K2NiF4-type dicalcium silicate by HSE => magnetic moment 0.00 μB/formula unit
GeSe<sub>2</sub> (germanium diselenide) [#205] by r²SCAN => magnetic moment 0.00 μB/formula unit
U<sub>2</sub>NpN<sub>6</sub> [#12] by r²SCAN => magnetic moment 1.00 μB/formula unit
MgTaIr<sub>2</sub> [#139] by r²SCAN => magnetic moment 0.00 μB/formula unit
Pd<sub>2</sub>In<sub>3</sub>Sn [#20] by r²SCAN => magnetic moment 0.00 μB/formula unit
LaFeSn2 [Cmcm] by r²SCAN (remark: another spin order may be lower) => magnetic moment 2.53 μB/formula unit
W<sub>3</sub>TaFe<sub>8</sub> [#156] by r²SCAN (remark: another spin order may be lower) => magnetic moment 19.62 μB/formula unit
Co<sub>2</sub>RhSb<sub>3</sub> [#71] by r2SCAN+rVV10 => magnetic moment 0.00 μB/formula unit
TaNbC<sub>2</sub> [#123] by r²SCAN => magnetic moment 0.00 μB/formula unit
CsZnAuCl<sub>4</sub> [#5] by r2SCAN+rVV10 => magnetic moment 0.00 μB/formula unit
Heusler Co<sub>2</sub>TiGe by r²SCAN => magnetic moment 2.0 μB/formula unit
Sc<sub>2</sub>TaRe<sub>3</sub> [#166] by r²SCAN => magnetic moment 0.00 μB/formula unit
Y2Pt3Zn [P21/m] by r²SCAN => magnetic moment 0.00 μB/formula unit
Mn<sub>2</sub>Al<sub>4</sub>O<sub>9</sub> [#55] by PBE+U (remark: another spin order may be lower) => magnetic moment 8.00 μB/formula unit
Cs3UF6 [C2/m] by r2SCAN+U => magnetic moment 3.0 μB/formula unit
YTi<sub>2</sub>Si<sub>2</sub>C [#123] by r²SCAN => magnetic moment 0.00 μB/formula unit